DFT results

Cu<sub>2</sub>TaZr (P-6m2) by r2SCAN → conventional cell volume 64.65 Å³, number of atoms in the cell 4, volume per atom 16.16 Å³
As<sub>3</sub>Ba<sub>2</sub>Br<sub>3</sub>Hf<sub>2</sub> (P-6m2) by PET-OMat-S (machine-learned potential) → conventional cell volume (Z = 1) 292.1 Å³
C<sub>4</sub>Ti<sub>2</sub>VW (R3m) by PET-OMAD-S (machine-learned potential) → conventional cell volume (hexagonal axes) 232.3 Å³, number of formula units Z 3
CuO<sub>2</sub>Pb (P4/mmm) by MACE-MPA-0 (machine-learned potential) → conventional cell volume 56.84 Å³, number of formula units Z 1, volume per atom 14.21 Å³
AlO<sub>3</sub>Y (R32) by PBEsol → conventional cell volume (hexagonal axes) 339.8 Å³, number of atoms in the cell 30
CCrNNb (P4/mmm) by PBEsol → conventional cell volume 39.63 Å³, number of atoms in the cell 4, volume per atom 9.908 Å³
YMg2Co (P-1) by r2SCAN → conventional cell volume 171.2 Å³, number of atoms in the cell 8
HfS<sub>4</sub>Se<sub>6</sub>Sn<sub>4</sub> (P3m1) by LDA → conventional cell volume (15 atoms) 347.8 Å³
BaFeO<sub>6</sub>Te (C2) by r2SCAN+U → conventional cell volume (Z = 2) 268.9 Å³
AlCoNiRu (I-4m2) by PBEsol → conventional cell volume (8 atoms) 95.50 Å³
Nd2GeBr2 (P-3m1, no. 164) by r2SCAN+rVV10 → conventional cell volume (5 atoms) 156.8 Å³
As<sub>2</sub>CuNi (P-3m1) by r2SCAN → conventional cell volume (4 atoms) 60.16 Å³
TaMoN2 (P321) by SG4 → conventional cell volume 131.0 Å³, number of formula units Z 3
Fe4RhAl2 (R-3m) by r2SCAN → conventional cell volume (hexagonal axes, 21 atoms) 263.3 Å³
F<sub>2</sub>Ti (Fm-3m) by PBE → conventional cell volume (12 atoms) 138.9 Å³
HfZrSn2O8 (Pmmm) by PBE → conventional cell volume (12 atoms) 153.6 Å³
O<sub>6</sub>RuSrTe (P-31m) by PBEsol → conventional cell volume (18 atoms) 258.8 Å³, volume per atom 14.38 Å³
AlTaY (P4/nmm) by optB88-vdW → conventional cell volume (Z = 2) 134.6 Å³
MgNa2SnTe4 (I-4) by PBEsol → conventional cell volume (16 atoms) 576.7 Å³
LiCo3B2 (P6/mmm) by r2SCAN → conventional cell volume 59.88 Å³, number of formula units Z 1
alpha-cristobalite SiO2 (P41212) by WC → conventional cell volume 179.6 Å³, number of atoms in the cell 12
CoCuHO<sub>5</sub>V (P2<sub>1</sub>2<sub>1</sub>2<sub>1</sub>) by r2SCAN → conventional cell volume 371.2 Å³, number of formula units Z 4
LiHf2N3 (P-3m1) by mBEEF → conventional cell volume (6 atoms) 67.63 Å³
Cr2TaNbO8 (C222) by MACE-MPA-0 (machine-learned potential) → conventional cell volume 300.3 Å³, number of formula units Z 2
BiIrSc (I4mm) by r2SCAN+rVV10 → conventional cell volume 660.0 Å³, number of atoms in the cell 30
NbTaZr (P3m1) by TM → conventional cell volume (3 atoms) 57.74 Å³
Ca<sub>3</sub>HgO<sub>4</sub> (Pmmn) by HSE06 → conventional cell volume 262.6 Å³, number of formula units Z 2
Cd<sub>3</sub>HgSe<sub>4</sub> (Cm) by PBEsol → conventional cell volume 452.5 Å³, number of formula units Z 2
AsC<sub>2</sub>Nb<sub>3</sub> (P6<sub>3</sub>/mmc) by PBEsol → conventional cell volume (12 atoms) 155.4 Å³
Ga<sub>3</sub>N<sub>4</sub>Y (P3m1) by PBE → conventional cell volume (8 atoms) 108.7 Å³
NaBaF3 (Pm-3m) by PBEsol → conventional cell volume (Z = 1) 74.46 Å³
Re<sub>2</sub>Ta (P6<sub>3</sub>/mmc) by r2SCAN → conventional cell volume 195.0 Å³, number of formula units Z 4